{"compound": "MgZnO₂", "space_group": "Pmc2₁", "system": "temperature: 300 K", "method": "DFT-r2SCAN", "frequency below which heat is carried (50%) [cm-1]": 77, "frequency below which heat is carried (90%) [cm-1]": 209}
{"compound": "Hf₂ZrNi₄Bi₄", "space_group": "I4̄2m", "system": "temperature: 600 K", "method": "DFT-r2SCAN", "frequency below which heat is carried (50%) [cm-1]": 40, "frequency below which heat is carried (90%) [cm-1]": 103}
{"compound": "calcium metaborate-I", "system": "temperature: 300 K", "method": "DFT-r2SCAN", "frequency below which heat is carried (90%) [cm-1]": 801}
{"compound": "Sr3IrO6", "space_group": "R-3", "system": "at 300 K", "method": "DFT-r2SCAN", "frequency below which heat is carried (50%) [cm-1]": 45, "frequency below which heat is carried (90%) [cm-1]": 105}